Computed values

formula, space group, case, method, third-order force as a percentage of the second-order force for classical thermal displacements, four-phonon percentage of the total scattering rate of heat-carrying phonons, 100 × κC/(κP + κC)
α-LiSiON, -, for T = 600 K, DFT-r2SCAN, 19, 11, 9
GdBiO₃, "R3̄, #148", for T = 300 K, DFT-r2SCAN, 16, 10, 15
Sc3MoO6, R-3, at 600 K, r2SCAN+U, 21, 5, 14
Sm₂SiO₄Se, "Pbcm, #57", for T = 300 K, DFT-r2SCAN, 14, 5, 9